compound  symmetry  functional  result
TiV2Ni  No. 99  DFT-r2SCAN  titanium electric field gradient (Vzz) 1.08 ×10²¹ V/m²; ηQ(Ti) 0.00; magnitude of CQ(Ti) 6.43 MHz; highest zero-field quadrupole resonance frequency of the Ti nuclei 1.38 MHz; nickel electric field gradient (Vzz) -2.11 ×10²¹ V/m²; ηQ(Ni) 0.00
Ba2SeS6  No. 2  r2SCAN+rVV10  selenium electric field gradient (Vzz) 62.2 ×10²¹ V/m²; ηQ(Se) 0.18
BaLa2CrN4  Cmcm  DFT-r2SCAN  barium electric field gradient (Vzz) 12.0 ×10²¹ V/m²; ηQ(Ba) 0.72; magnitude of CQ(Ba) 68.6 MHz; highest zero-field quadrupole resonance frequency of the Ba nuclei 37.2 MHz; lanthanum electric field gradient (Vzz) 3.57 ×10²¹ V/m²; ηQ(La) 0.11
BaGa4O7  No. 15  DFT-r2SCAN  barium electric field gradient (Vzz) 10.4 ×10²¹ V/m²; ηQ(Ba) 0.55; magnitude of CQ(Ba) 59.2 MHz; highest zero-field quadrupole resonance frequency of the Ba nuclei 31.1 MHz
SnTaS3  Pnma  r2SCAN+rVV10  tin electric field gradient (Vzz) -12.7 ×10²¹ V/m²; ηQ(Sn) 0.83; tantalum electric field gradient (Vzz) 11.6 ×10²¹ V/m²; ηQ(Ta) 0.97; magnitude of CQ(Ta) 886 MHz; highest zero-field quadrupole resonance frequency of the Ta nuclei 171 MHz
NaY(SO4)2  No. 11  DFT-r2SCAN  sodium electric field gradient (Vzz) -1.26 ×10²¹ V/m²; ηQ(Na) 0.85; magnitude of CQ(Na) 3.18 MHz; highest zero-field quadrupole resonance frequency of the Na nuclei 1.77 MHz; yttrium electric field gradient (Vzz) 5.35 ×10²¹ V/m²; ηQ(Y) 0.70
HfZr2NbN4  P2/m  DFT-r2SCAN  hafnium electric field gradient (Vzz) 2.06 ×10²¹ V/m²; ηQ(Hf) 0.40; magnitude of CQ(Hf) 168 MHz; highest zero-field quadrupole resonance frequency of the Hf nuclei 35.4 MHz; niobium electric field gradient (Vzz) -1.02 ×10²¹ V/m²; ηQ(Nb) 0.90
Cs2RbScF6  No. 225  DFT-r2SCAN  cesium electric field gradient (Vzz) 0.00 ×10²¹ V/m²; rubidium electric field gradient (Vzz) 0.00 ×10²¹ V/m²; scandium electric field gradient (Vzz) 0.00 ×10²¹ V/m²; fluorine electric field gradient (Vzz) 1.26 ×10²¹ V/m²; ηQ(F) 0.00
RbYMnWO6  P21  r2SCAN+U  manganese electric field gradient (Vzz) 6.07 ×10²¹ V/m²; ηQ(Mn) 0.21; magnitude of CQ(Mn) 48.4 MHz; highest zero-field quadrupole resonance frequency of the Mn nuclei 14.4 MHz; tungsten electric field gradient (Vzz) -6.84 ×10²¹ V/m²; ηQ(W) 0.72
TlLaSiSe4  No. 4  r2SCAN+rVV10  thallium electric field gradient (Vzz) 6.38 ×10²¹ V/m²; ηQ(Tl) 0.40; lanthanum electric field gradient (Vzz) -6.77 ×10²¹ V/m²; ηQ(La) 0.73; magnitude of CQ(La) 33.7 MHz; highest zero-field quadrupole resonance frequency of the La nuclei 6.81 MHz
C15H10BBrF2N2  No. 2  r2SCAN+rVV10  boron electric field gradient (Vzz) 0.26 ×10²¹ V/m²; ηQ(B) 0.74; magnitude of CQ(B) 0.259 MHz; highest zero-field quadrupole resonance frequency of the B nuclei 0.141 MHz; bromine electric field gradient (Vzz) 73.1 ×10²¹ V/m²; ηQ(Br) 0.10
CaBi(BO3)2  No. 148  DFT-r2SCAN  calcium electric field gradient (Vzz) -2.14 ×10²¹ V/m²; ηQ(Ca) 0.00; magnitude of CQ(Ca) 2.11 MHz; highest zero-field quadrupole resonance frequency of the Ca nuclei 0.452 MHz; bismuth electric field gradient (Vzz) -2.57 ×10²¹ V/m²; ηQ(Bi) 0.00